Q: What does HSE06 + spin-orbit coupling give for the Al₀.₈₇₅Ga₀.₁₂₅Sb/Al₀.₁₈₇₅Ga₀.₈₁₂₅Sb heterojunction, pseudomorphic on GaSb(001)?
A: The electron barrier from the first layer into the second is -0.288 eV, the hole barrier from the first layer into the second is -0.306 eV, the theoretical first layer's gap is 1.394 eV and the theoretical second layer's gap is 0.800 eV.

Q: What does MS-PBEl give for Ti3MoAl2 in P-3m1?
A: The density of states within about 0.2 eV of the Fermi level is 0.407 states/eV per atom.

Q: What does hybrid DFT (HSE06) give for ordered Ta₀.₅Nb₀.₅Zn in #99?
A: The theoretical band gap is 0.00 eV.

Task: estimate the r2SCAN+rVV10 result for V₂NiSe₅ in #63.
Answer: field gradient Vzz (Ni) -2.57 ×10²¹ V/m², field gradient's asymmetry (Ni) 0.34, quadrupole coupling size (Ni) 10.1 MHz, highest NQR line (Ni) 5.14 MHz, field gradient Vzz (V) -2.20 ×10²¹ V/m² and field gradient's asymmetry (V) 0.50

Q: What does DFT (r2SCAN) give for ZnCu₆ in #148?
A: The width of hyperbolic range is 0.00 eV and the mean interband ε2 from 800 to 2500 nm is 8.2.

Task: estimate the DFT (r2SCAN) result for Ta₄SrO₁₁ in #182 (remark: signs depend on the cell's orientation).
Answer: electrons' part of the Pockels coefficient (r41) 0.00 pm/V

Q: What does r2SCAN+rVV10 give for cubic BN (100) on a tetragonal Zr₃GeO₈ (001) substrate?
A: The work of separation is 4.70 J/m², the shortest distance across is 1.55 Å and the interface dipole is 3.58 eV.

Q: What does r2SCAN+rVV10 give for Cr₃ScMg₂S₈ in #166 (remark: without scattering by spins)?
A: The lattice thermal conductivity along a at 300 K by the Boltzmann equation in r2SCAN is 15.20 W/(m K), the lattice thermal conductivity along b at 300 K by the Boltzmann equation in r2SCAN is 15.20 W/(m K), the lattice thermal conductivity along c at 300 K by the Boltzmann equation in r2SCAN is 15.74 W/(m K), the mean lattice thermal conductivity with one isotope of each element at 300 K by the Boltzmann equation in r2SCAN is 15.55 W/(m K) and the lattice thermal conductivity in its best direction at 300 K by the Boltzmann equation in r2SCAN is 15.74 W/(m K).

Q: What does r2SCAN shifted to the HSE06 gap give for β-tungsten(VI) oxide in #60?
A: The onset of direct absorption at 1 per μm is 3.58 eV, the theoretical onset above band gap is 0.68 eV, the onset of direct absorption at 10 per μm is 3.84 eV, the direct absorption at 589 nm is 0.00 per μm and the efficiency of an ideal solar cell 0.5 μm thick by direct absorption is 1.9 %.

Q: What does DFT (r2SCAN) give for SnAg₃ in #63 (remark: metallic, and in good metals electrons carry most of the heat)?
A: The bulk over shear modulus is 3.34, the longitudinal sound speed is 3.58 km/s, the transverse sound speed is 1.65 km/s, the mean sound speed is 1.86 km/s, the Debye temperature is 208 K and the minimum lattice thermal conductivity is 0.54 W/(m K).

Q: What does DFT (r2SCAN) give for a (3 1 2)-oriented GaMgLi₂ surface in #129?
A: The surface energy is 0.89 J/m².

Q: What does DFT (r2SCAN) give for Ni₂CoMn in #12?
A: The density of states within about 0.2 eV of the Fermi level is 0.861 states/eV per atom, the mean Fermi velocity is 3.040 10⁵ m/s, the spin polarisation near the Fermi level is -60.94 % and the largest spin moment on one atom is 3.367 μB.